First-principles data

## CaHfO<sub>6</sub>Pb<sub>2</sub> (space group P4mm)
HSE06 results
unit cell volume (Z = 1): 145.3 Å³

## HfMo<sub>3</sub>N<sub>6</sub>Nb<sub>2</sub> (space group P3m1)
PET-OMAD-S (machine-learned potential) results
unit cell volume (Z = 1): 124.4 Å³

## pseudobrookite-type trititanium pentoxide
MACE-MPA-0 (machine-learned potential) results
unit cell volume (Z = 4): 374.1 Å³

## Si<sub>4</sub>TiW (space group F222)
MS2 results
unit cell volume: 326.7 Å³
number of atoms in the cell: 24